Calculated properties

| compound | symmetry | method | p-type zT_max at 600 K with κ_lat extrapolated from 300 K |
|---|---|---|---|
| copper indium gallium telluride Cu2InGaTe4 | I-4, tetragonal | derived from AMSET without the carriers' screening of phonons (r2SCAN's bands fitted to HSE06's, with spin-orbit coupling), and from the phonons' Boltzmann equation (r2SCAN) | 0.356 |